Nb2Si (space group I4/mcm) by DFT-r2SCAN -> cell volume V (12 atoms) 195.6 Å³, volume per atom 16.30 Å³